{"formula": "AgMgN", "sg": "P6₃/mmc, No. 194", "xc": "DFT-PBE", "unit-cell volume [Å³]": 87.98, "number of atoms in the cell": 6}
{"formula": "Sb", "sg": "Im-3m", "xc": "PBE+D3(BJ)", "unit-cell volume (2 atoms) [Å³]": 51.15}
{"formula": "Sr₂HgSnTe₄", "sg": "P4/mmm, No. 123", "xc": "DFT-HSE06", "unit-cell volume [Å³]": 273.4, "number of formula units Z": 1}
{"formula": "Y₂InGaO₆", "sg": "P-6m2, No. 187", "xc": "MACE-MPA-0+D3(BJ) (machine-learned potential)", "unit-cell volume [Å³]": 135.1, "number of atoms in the cell": 10, "volume per atom [Å³]": 13.51}
{"formula": "Sc₄SnSe₃", "sg": "Cmmm, No. 65", "xc": "DFT-HSE06", "unit-cell volume [Å³]": 343.8, "number of atoms in the cell": 16}
{"formula": "chalcopyrite silver aluminum sulfide", "xc": "DFT-r2SCAN", "unit-cell volume (Z = 4) [Å³]": 339.0}
{"formula": "KCN", "sg": "Pmmn", "xc": "DFT (LDA)", "unit-cell volume (Z = 2) [Å³]": 121.7}
{"formula": "Hf₄CN₃", "sg": "Cmmm, No. 65", "xc": "DFT-PBEsol", "unit-cell volume (Z = 2) [Å³]": 185.5, "volume per atom [Å³]": 11.60}
{"formula": "CB4Cl6O", "sg": "R3m", "xc": "DFT (LDA)", "unit-cell volume (hexagonal axes, 36 atoms) [Å³]": 657.2}
{"formula": "Ag2Mo3Te3O16", "sg": "C2", "xc": "DFT-r2SCAN", "unit-cell volume [Å³]": 685.0, "number of formula units Z": 2}
{"formula": "Y2HgGe2", "sg": "P4/mbm", "xc": "DFT-r2SCAN", "unit-cell volume [Å³]": 224.2, "number of atoms in the cell": 10}
{"formula": "Au₂InAl₃", "sg": "R-3m, No. 166", "xc": "DFT-r2SCAN", "unit-cell volume (hexagonal axes) [Å³]": 697.3, "number of formula units Z": 6, "volume per atom [Å³]": 19.37}